DFT results

## Bi4 S7 Sn1 (Cm)
r2SCAN+rVV10 shifted to the HSE06 gap results
refractive index at long wavelengths: 4.04
electronic permittivity: 16.3
refractive index at 589 nm: 4.70
birefringence at long wavelengths: 0.716
birefringence at 589 nm: 0.852
onset of direct absorption at 1 per μm: 0.83 eV

## Rh1 Zr1 (Cmcm)
DFT (r2SCAN) results
theoretical band gap: 0.0 eV
experiment: Rh1 Zr1 (phase not stated): band gap 0 eV (a metal, no gap)

## AuPS2 (Pm)
DFT (r2SCAN) results
refractive indices for light polarised (at θ = 3° from z and φ = 180° from x): 2.410
refractive indices for light polarised (at θ = 87° from z and φ = 0° from x): 2.751
refractive indices for light polarised (along b): 2.841

## NaAg2Bi3S6 (C2/m)
r2SCAN shifted to the HSE06 gap results
refractive index at 589 nm (at 35° from a): 3.99
refractive index at 589 nm (at 48° from c): 4.33
refractive index at 589 nm (along b): 4.35

## Ge1 In1 Sb2 (R-3m)
optB88-vdW results
lowest optical phonon at the zone centre (negative if imaginary): 74.09 cm⁻¹

## Bi1 Ni2 O6 Sb1 (R3)
r2SCAN+U results
net moment: 0.0 μB per atom

## C11H9BrN2O2 (P-1)
r2SCAN+rVV10 results
electrons per atom (filled shells, N 2p): 3.6
band centre from the valence band top (filled shells, N 2p): -4.60 eV
electrons per atom (filled shells, Br 4p): 5.0
band centre from the valence band top (filled shells, Br 4p): -2.48 eV

## CsIO3 (Pmn21)
DFT (r2SCAN) results
mean electron mass: 0.67 electron masses

## ThCr2Si2-type SrCo2Si2
DFT-PBEsol results
net moment: 0.0 μB per atom

## Cu3Ag (Pmmm)
DFT (r2SCAN) results
interband ε2 (0.5 eV): 23
interband ε2 (0.75 eV): 9.7
interband ε2 (1 eV): 3.4
interband ε2 (1.25 eV): 1.6
interband ε2 (1.5 eV): 1.0
interband ε2 (2 eV): 5.7

## Cu2 Ga3 Ti1 (Cmmm)
DFT (r2SCAN) results
interband ε2 (3 eV): 21
interband ε2 (5 eV): 9.7

## MgCo (Fd-3m), neutral N interstitial, 24-atom cell
PBEsol+DMFT results
largest lasting moment of a d shell in the paramagnet: 0.716 μB
largest instantaneous moment of a d shell: 1.531 μB

## Ba1 Mg2 Pt2 (I4/mmm)
DFT (r2SCAN) results
electrons per atom (filled shells, Ba 5p): 6.0
band centre from the Fermi level (filled shells, Ba 5p): -13.51 eV
electrons per atom (filled shells, Pt 5d): 9.5
band centre from the Fermi level (filled shells, Pt 5d): -3.02 eV

## Ba1 Ca1 F1 P1 (P4/nmm)
hybrid DFT (HSE06) results
remark: without LO-TO splitting
top optical phonon: 310 cm⁻¹

## Fe2P-type Pt2Ge (P-62m)
HSE06+D3 results
lattice constant a: 6.618 Å
lattice constant c: 3.478 Å
experiment: a = 6.67, c = 3.52 Å (C22)

## Mo1 W3(100) surface (P4/mmm), 2 W termination above WMo and, on the other side, WMo termination above 2 W
DFT (r2SCAN) results
mean surface energy: 3.40 J/m²
mean tensile surface stress averaged over directions: 4.0 N/m

## Ca2 Cl6 Hg1 (C2/m)
r2SCAN+rVV10 results
hole density of states mass: 5.8 m_e
effective density of valence states at 300 K: 3.5e+20 per cm³
distance to the next valence band: 0.00 eV

## Au1 Cu2 Pd5 (Immm)
DFT (r2SCAN) results
theoretical band gap: 0.0 eV

## CaAu8Sn2 (Immm)
DFT (r2SCAN) results
mean Bader charge (Ca): 1.48 e
mean Bader charge (Au): -0.38 e
mean Bader charge (Sn): 0.78 e

## Ge1 In1 Sr1 (C2/m)
DFT (r2SCAN) results
states at the Fermi level per eV per atom of its element (Sr 4d): 0.17
states at the Fermi level per eV per atom of its element (In 5s): 0.074
states at the Fermi level per eV per atom of its element (In 5p): 0.11
states at the Fermi level per eV per atom of its element (Ge 4s): 0.024
states at the Fermi level per eV per atom of its element (Ge 4p): 0.14

## Al1 Nb1 O4 (P2/c)
hybrid DFT (HSE06) results
theoretical band gap: 4.8 eV

## R-3m PdCoO2(01-15) on Fm-3m TiC(100)
r2SCAN+rVV10 results
work of separation: 1.99 J/m²
shortest distance across: 2.00 Å
contact potential: -0.495 eV

## C4H6FKN2O6S (P-1), conduction electrons
r2SCAN with spin–orbit coupling results
remark: The electrons are so heavy that they may hop rather than move in bands, which the calculation assumes
Seebeck coefficient at 900 K (doping 1e+18 per cm³): -775 μV/K
Seebeck coefficient at 900 K (doping 1e+19 per cm³): -576 μV/K
Seebeck coefficient at 900 K (doping 1e+20 per cm³): -377 μV/K
Seebeck coefficient at 900 K (doping 1e+21 per cm³): -172 μV/K

## F5 Sb1 V1 (C2/c)
r2SCAN+U results
remark: has imaginary modes
most imaginary phonon frequency: -33 cm-1
highest phonon frequency: 576 cm-1
highest longitudinal phonon frequency at gamma: 576 cm-1